Calculated properties

At the PBE level, PtLuSi (Pnma, #62) shows a unit-cell volume (Z = 4) of 216.1 Å³ and a volume per atom of 18.01 Å³.
According to r²SCAN, bismuth oxysulphide (Pnnm, #58) has a conventional cell volume of 180.6 Å³ and a number of atoms in the cell of 10.
At the PBE level, NbSeCl (R3m, #160) shows a unit cell volume (hexagonal axes, Z = 3) of 216.9 Å³ and a volume per atom of 24.10 Å³.
At the r²SCAN level, In2TeS (R3m) shows a volume of the unit cell (hexagonal axes) of 322.7 Å³, a number of formula units Z of 3 and a volume per atom of 26.89 Å³.
According to r2SCAN+rVV10, ZrSe$_{2}$S (P2$_{1}$/m, #11) has a cell volume V (8 atoms) of 182.0 Å³.
According to PET-OMAD-S (machine-learned potential), Ru4GeSi3 (R3) has a volume of the unit cell (hexagonal axes, 24 atoms) of 316.0 Å³.
At the PBE level, MgPb2S2Se (Immm) shows a unit cell volume (Z = 2) of 299.5 Å³ and a volume per atom of 24.96 Å³.
According to r2SCAN+rVV10, IrSc$_{6}$O$_{12}$ (R$\bar{3}$, #148) has a cell volume (hexagonal axes) of 639.0 Å³ and a number of atoms in the cell of 57.
According to r2SCAN+rVV10, PtW7Se16 (P1) has a cell volume V (24 atoms) of 506.2 Å³.
At the r²SCAN level, rock-salt ScSb (Fm-3m) shows a unit cell volume (Z = 4) of 203.5 Å³.
According to r²SCAN, Cu$_{2}$SiSe$_{3}$ (Cc, #9) has a cell volume (24 atoms) of 496.1 Å³ and a volume per atom of 20.67 Å³.
According to MACE-MPA-0 (machine-learned potential), ordered CuCl$_{0.5}$I$_{0.5}$ (R$\bar{3}$m, #166) has a volume of the conventional unit cell (hexagonal axes) of 244.0 Å³ and a number of atoms in the cell of 12.
At the LDA level, zinc tin antimonide (R3m, #160) shows a volume of the unit cell (hexagonal axes) of 369.4 Å³ and a number of atoms in the cell of 12.
At the PBE+D3(BJ) level, InBAsBi (R3m, #160) shows a conventional cell volume (hexagonal axes, 12 atoms) of 297.4 Å³ and a volume per atom of 24.78 Å³.
At the LDA level, Al$_{9}$Ta$_{2}$Ti (C2/m, #12) shows a unit cell volume of 366.5 Å³ and a number of formula units Z of 2.
At the OFR2 level, Cu3In2Sb (P4/mmm) shows a unit-cell volume (Z = 1) of 104.4 Å³.
At the PBEsol level, scandium sesquiselenide (C2/m, #12) shows a volume of the unit cell (Z = 4) of 467.9 Å³.
According to MS2, C40 NbSi2 (P6222) has a unit cell volume of 130.4 Å³ and a number of atoms in the cell of 9.
At the r²SCAN level, ZnAg$_{4}$Pt$_{2}$ (I4/mmm, #139) shows a cell volume (Z = 2) of 224.4 Å³.
At the PET-MAD-S 1.6 (machine-learned potential) level, CdCaAsI (Pmm2, #25) shows a cell volume V of 153.0 Å³, a number of atoms in the cell of 4 and a volume per atom of 38.24 Å³.
At the r2SCAN+rVV10 level, silver(I) molybdate (Fd$\bar{3}$m, #227) shows a unit-cell volume (56 atoms) of 789.0 Å³ and a volume per atom of 14.09 Å³.
According to r2SCAN+rVV10, AgBTe$_{2}$ (I$\bar{4}$2d, #122) has a unit cell volume (16 atoms) of 382.6 Å³.
At the PBEsol level, Sr$_{3}$C (Cmme, #67) shows a unit cell volume (Z = 4) of 552.7 Å³ and a volume per atom of 34.54 Å³.
At the PET-OMAD-S (machine-learned potential) level, ZrHfC$_{2}$ (P4/nmm, #129) shows a conventional cell volume of 99.92 Å³ and a number of formula units Z of 2.